{"compound": "tetragonal Ti₂MoPt", "space_group": "P4/mmm, No. 123", "method": "DFT (r2SCAN)", "E above hull [meV per atom]": 30, "E_coh [eV/atom]": 5.84, "DOS at the Fermi level [per eV per atom]": 0.52, "unenhanced Sommerfeld coefficient γ [mJ/(mol K²)]": 4.92, "density [g/cc]": 10.4, "SOC-corrected formation energy [eV/atom]": -0.671}
{"compound": "tetragonal LaCuAl₅", "space_group": "P4/mmm, No. 123", "method": "DFT (r2SCAN)", "E above hull [meV per atom]": 159, "E_coh [eV/atom]": 3.90, "DOS at the Fermi level [per eV per atom]": 0.32, "unenhanced Sommerfeld coefficient γ [mJ/(mol K²)]": 5.32, "density [g/cc]": 4.18}
{"compound": "tetragonal Sc₂Mg₃Zr", "space_group": "P4/mmm, No. 123", "method": "DFT (r2SCAN)", "E above hull [meV per atom]": 54, "E_coh [eV/atom]": 3.14, "DOS at the Fermi level [per eV per atom]": 0.76, "unenhanced Sommerfeld coefficient γ [mJ/(mol K²)]": 10.68, "density [g/cc]": 3.09}
{"compound": "hexagonal SrCaPd₄Ge₂", "space_group": "P6̄m2, No. 187", "method": "DFT (r2SCAN)", "E above hull [meV per atom]": 66, "E_coh [eV/atom]": 4.20, "DOS at the Fermi level [per eV per atom]": 0.48, "unenhanced Sommerfeld coefficient γ [mJ/(mol K²)]": 9.12, "density [g/cc]": 7.02}
{"compound": "tetragonal Ti₄TaGe₃", "space_group": "I4/mcm, No. 140", "method": "DFT (r2SCAN)", "E above hull [meV per atom]": 23, "E_coh [eV/atom]": 5.45, "DOS at the Fermi level [per eV per atom]": 0.67, "unenhanced Sommerfeld coefficient γ [mJ/(mol K²)]": 12.56, "density [g/cc]": 7.60, "SOC-corrected formation energy [eV/atom]": -0.661}
{"compound": "rhombohedral MnAu₁₂Al₆", "space_group": "R3̄, No. 148", "method": "DFT (r2SCAN)", "E above hull [meV per atom]": 49, "E_coh [eV/atom]": 3.76, "DOS at the Fermi level [per eV per atom]": 0.31, "unenhanced Sommerfeld coefficient γ [mJ/(mol K²)]": 13.9, "density [g/cc]": 12.83, "SOC-corrected formation energy [eV/atom]": -0.313}
{"compound": "orthorhombic Sc₅Rh₆Sn", "space_group": "Cmmm, No. 65", "method": "DFT (r2SCAN)", "E above hull [meV per atom]": 11, "E_coh [eV/atom]": 5.69, "DOS at the Fermi level [per eV per atom]": 0.42, "unenhanced Sommerfeld coefficient γ [mJ/(mol K²)]": 11.8, "density [g/cc]": 8.06, "SOC-corrected formation energy [eV/atom]": -1.016}
{"compound": "Hf4RuRh3", "space_group": "P4/mmm", "method": "DFT (r2SCAN)", "E above hull [meV per atom]": 57, "E_coh [eV/atom]": 6.88, "DOS at the Fermi level [per eV per atom]": 0.78, "unenhanced Sommerfeld coefficient γ [mJ/(mol K²)]": 14.64, "density [g/cc]": 13.63, "SOC-corrected formation energy [eV/atom]": -0.876}
{"compound": "hexagonal ScFe₆Sn₆", "space_group": "P6/mmm, No. 191", "method": "DFT (r2SCAN)", "E above hull [meV per atom]": 51, "E_coh [eV/atom]": 4.03, "DOS at the Fermi level [per eV per atom]": 0.45, "unenhanced Sommerfeld coefficient γ [mJ/(mol K²)]": 13.7, "density [g/cc]": 8.16, "SOC-corrected formation energy [eV/atom]": -0.057}
{"compound": "orthorhombic Y₃Ru₃Ga₈", "space_group": "Immm, No. 71", "method": "DFT (r2SCAN)", "E above hull [meV per atom]": 47, "E_coh [eV/atom]": 4.45, "DOS at the Fermi level [per eV per atom]": 0.43, "unenhanced Sommerfeld coefficient γ [mJ/(mol K²)]": 14.1, "density [g/cc]": 7.43}
{"compound": "orthorhombic ZnSc₄Se₃", "space_group": "Cmmm, No. 65", "method": "DFT (r2SCAN)", "E above hull [meV per atom]": 45, "E_coh [eV/atom]": 4.58, "DOS at the Fermi level [per eV per atom]": 0.33, "unenhanced Sommerfeld coefficient γ [mJ/(mol K²)]": 6.16, "density [g/cc]": 4.90}
{"compound": "tetragonal Ti₂Nb₂Ni₂C", "space_group": "I4̄m2, No. 119", "method": "DFT (r2SCAN)", "E above hull [meV per atom]": 8, "E_coh [eV/atom]": 6.08, "DOS at the Fermi level [per eV per atom]": 0.90, "unenhanced Sommerfeld coefficient γ [mJ/(mol K²)]": 14.84, "density [g/cc]": 7.15}
{"compound": "Mo5Al22", "space_group": "Fdd2", "method": "DFT (r2SCAN)", "E above hull [meV per atom]": 7, "E_coh [eV/atom]": 4.25, "DOS at the Fermi level [per eV per atom]": 0.14, "unenhanced Sommerfeld coefficient γ [mJ/(mol K²)]": 8.9, "density [g/cc]": 4.35}
{"compound": "tetragonal Y₂CoRhB₂N₂", "space_group": "P4̄m2, No. 115", "method": "DFT (r2SCAN)", "E above hull [meV per atom]": 1, "E_coh [eV/atom]": 6.27, "DOS at the Fermi level [per eV per atom]": 0.20, "unenhanced Sommerfeld coefficient γ [mJ/(mol K²)]": 3.76, "density [g/cc]": 6.79}
{"compound": "hexagonal Zr₃Nb₂Sn₃", "space_group": "P6₃/mcm, No. 193", "method": "DFT (r2SCAN)", "E above hull [meV per atom]": 4, "E_coh [eV/atom]": 5.47, "DOS at the Fermi level [per eV per atom]": 0.66, "unenhanced Sommerfeld coefficient γ [mJ/(mol K²)]": 12.56, "density [g/cc]": 7.93, "SOC-corrected formation energy [eV/atom]": -0.507}
{"compound": "Mg3CuAu12", "space_group": "P4/mmm", "method": "DFT (r2SCAN)", "E above hull [meV per atom]": 20, "E_coh [eV/atom]": 3.43, "DOS at the Fermi level [per eV per atom]": 0.31, "unenhanced Sommerfeld coefficient γ [mJ/(mol K²)]": 11.7, "density [g/cc]": 15.27, "SOC-corrected formation energy [eV/atom]": -0.308}
{"compound": "Ti6NbNi5", "space_group": "Cmmm", "method": "DFT (r2SCAN)", "E above hull [meV per atom]": 73, "E_coh [eV/atom]": 5.08, "DOS at the Fermi level [per eV per atom]": 0.90, "unenhanced Sommerfeld coefficient γ [mJ/(mol K²)]": 25.6, "density [g/cc]": 6.69}
{"compound": "monoclinic Ba₃PtAs", "space_group": "P2₁/c, No. 14", "method": "r2SCAN+rVV10", "E above hull [meV per atom]": 43, "E_coh [eV/atom]": 4.18, "DOS at the Fermi level [per eV per atom]": 0.43, "unenhanced Sommerfeld coefficient γ [mJ/(mol K²)]": 5.10, "density [g/cc]": 6.39, "SOC-corrected formation energy [eV/atom]": -0.979}
{"compound": "orthorhombic V₂IrGa", "space_group": "Immm, No. 71", "method": "DFT (r2SCAN)", "E above hull [meV per atom]": 76, "E_coh [eV/atom]": 5.27, "DOS at the Fermi level [per eV per atom]": 0.44, "unenhanced Sommerfeld coefficient γ [mJ/(mol K²)]": 4.16, "density [g/cc]": 11.05, "SOC-corrected formation energy [eV/atom]": -0.444}
{"compound": "tetragonal BaPtGeSi₂", "space_group": "I4mm, No. 107", "method": "DFT (r2SCAN)", "E above hull [meV per atom]": 49, "E_coh [eV/atom]": 4.85, "DOS at the Fermi level [per eV per atom]": 0.32, "unenhanced Sommerfeld coefficient γ [mJ/(mol K²)]": 3.80, "density [g/cc]": 7.49, "SOC-corrected formation energy [eV/atom]": -0.653}
{"compound": "cubic SrCdTl₂", "space_group": "Fm3̄m, No. 225", "method": "DFT (r2SCAN)", "E above hull [meV per atom]": 66, "E_coh [eV/atom]": 2.04, "DOS at the Fermi level [per eV per atom]": 0.36, "unenhanced Sommerfeld coefficient γ [mJ/(mol K²)]": 3.36, "density [g/cc]": 8.89, "SOC-corrected formation energy [eV/atom]": -0.322}
{"compound": "Ti2TaNb3", "space_group": "P-1", "method": "DFT (r2SCAN)", "E above hull [meV per atom]": 39, "E_coh [eV/atom]": 6.07, "DOS at the Fermi level [per eV per atom]": 1.42, "unenhanced Sommerfeld coefficient γ [mJ/(mol K²)]": 20.16, "density [g/cc]": 8.69, "SOC-corrected formation energy [eV/atom]": 0.033}
{"compound": "tetragonal GdCr₄Al₈", "space_group": "I4/mmm, No. 139", "method": "DFT (r2SCAN)", "E above hull [meV per atom]": 2, "E_coh [eV/atom]": 3.89, "DOS at the Fermi level [per eV per atom]": 0.27, "unenhanced Sommerfeld coefficient γ [mJ/(mol K²)]": 8.5, "density [g/cc]": 4.55}
{"compound": "tetragonal Sc₅ZrRh₄", "space_group": "P4/mmm, No. 123", "method": "DFT (r2SCAN)", "E above hull [meV per atom]": 27, "E_coh [eV/atom]": 5.60, "DOS at the Fermi level [per eV per atom]": 0.51, "unenhanced Sommerfeld coefficient γ [mJ/(mol K²)]": 11.9, "density [g/cc]": 6.72}